Q: What does DFT (r2SCAN) give for La2ScFeO6 (space group P-6m2) (remark: another spin order may be lower)?
A: The magnetic moment per formula unit is 5.0 μB.

Task: estimate the r2SCAN+rVV10 result for tetragonal MgHg2CdS4 (space group P-4m2).
Answer: magnetic moment per formula unit 0.00 μB

Task: estimate the DFT (r2SCAN) result for rhombohedral Cs2Au3Zn3 (space group R-3m).
Answer: magnetic moment per formula unit 0.00 μB

Q: What does DFT (r2SCAN) give for rhombohedral CaZr2Ge2O6(BO3)2 (space group R-3)?
A: The magnetic moment per formula unit is 0.00 μB.

Q: What does DFT (PBEsol) give for tetragonal PrMg2PdSn (space group I4/mmm) (remark: 4f moments left out)?
A: The magnetic moment per formula unit is 0.00 μB.

Q: What does DFT (r2SCAN) give for Sr2Am(PO4)2 (space group R-3m)?
A: The magnetic moment per formula unit is 7.00 μB.

Q: What does DFT (r2SCAN) give for kyanite (Al2SiO5)?
A: The magnetic moment per formula unit is 0.00 μB.

Task: estimate the DFT (r2SCAN) result for LiCaAs (space group P-62m).
Answer: magnetic moment per formula unit 0.00 μB

Q: What does PBEsol+SOC give for trigonal WTiCo8Al2 (space group P3m1) (remark: another spin order may be lower)?
A: The magnetic moment per formula unit is 3.08 μB.

Q: What does r2SCAN+rVV10 give for Ba2SbCl (space group R-3m)?
A: The magnetic moment per formula unit is 0.00 μB.

Q: What does r2SCAN+rVV10 give for tetragonal Ba4P2S (space group I-42d)?
A: The magnetic moment per formula unit is 0.00 μB.

Task: estimate the r2SCAN-L result for C15 ZrMo2.
Answer: magnetic moment per formula unit 0.00 μB